Computed values

At the DFT (LDA) level, Mn<sub>2</sub>Sc<sub>3</sub>Zn [P4/mmm] shows a volume of the conventional unit cell of 93.91 Å³, a number of atoms in the cell of 6 and a volume per atom of 15.65 Å³.

According to optB88-vdW, Se<sub>4</sub>TaZr [P-3m1] has a volume of the unit cell of 145.5 Å³ and a number of atoms in the cell of 6.

At the rigid-ion Morse (force field) level, Ca2SnO4 [Pnma] shows a volume of the unit cell (Z = 4) of 429.8 Å³.

According to MACE-MPA-0 (machine-learned potential), PbSi<sub>11</sub> [P3m1] has a unit-cell volume (Z = 1) of 262.6 Å³.

At the rev-vdW-DF2 level, Sb<sub>3</sub>Se<sub>4</sub> [R-3m] shows a volume of the conventional unit cell (hexagonal axes) of 569.4 Å³ and a number of atoms in the cell of 21.

According to DFT-r2SCAN, O<sub>4</sub>ThTi [I4<sub>1</sub>/a] has a volume of the conventional unit cell (Z = 4) of 314.2 Å³.

At the DFT-r2SCAN level, Ag<sub>2</sub>Ca<sub>5</sub>Sr<sub>2</sub> [Cmce] shows a conventional cell volume (36 atoms) of 1396 Å³.

According to PET-OMat-S+D3(BJ) (machine-learned potential), Cu<sub>3</sub>Na<sub>3</sub>P<sub>2</sub>S<sub>8</sub> [P1] has a cell volume (16 atoms) of 310.4 Å³.

According to DFT-HSE06, AgZn5 [Cmmm] has a cell volume V (12 atoms) of 184.1 Å³.

According to r2SCAN+rVV10, PbSe<sub>5</sub>Sr<sub>4</sub> [I4/m] has a unit cell volume (20 atoms) of 603.2 Å³.

According to PET-MAD-S 1.6 (machine-learned potential), GaRhZr [Amm2] has a cell volume V of 101.4 Å³, a number of atoms in the cell of 6 and a volume per atom of 16.90 Å³.

According to MACE-MPA-0 (machine-learned potential), Ge5STe4 [R-3m] has a volume of the conventional unit cell (hexagonal axes) of 768.6 Å³ and a number of formula units Z of 3.

At the r2SCAN+rVV10 level, ordered PbS<sub>0.125</sub>Se<sub>0.5</sub>Te<sub>0.375</sub> [Pm] shows a unit cell volume (16 atoms) of 495.1 Å³ and a volume per atom of 30.94 Å³.

According to DFT (LDA), HfW2VN2 [P4mm] has a unit cell volume of 70.21 Å³ and a number of formula units Z of 1.

At the DFT-r2SCAN level, AsC<sub>2</sub>Hf<sub>4</sub>Se [P-6m2] shows a cell volume (Z = 1) of 126.0 Å³ and a volume per atom of 15.75 Å³.

According to BEEF-vdW, CaGa<sub>3</sub>Pd<sub>2</sub> [P6/mmm] has a cell volume V of 112.0 Å³, a number of formula units Z of 1 and a volume per atom of 18.67 Å³.